Rb7Au5O2(101) slab [Immm, No. 71], top layer Au, then 2 Rb, from the bulk band edges
functional: DFT-r2SCAN
surface ionization energy: 3.24 eV